HSE06@PBE predicts that SnMoS4 [P-6m2] has a theoretical smallest direct gap of 1.571 eV.